TaSb3O8F4 [Fmmm] by GGA-PBEsol → volume of the unit cell 947.5 Å³, number of atoms in the cell 64, volume per atom 14.80 Å³
tetragonal MgHfZrIn3 [I4/mmm, tetragonal] by GGA-PBEsol → cell volume V (24 atoms) 513.3 Å³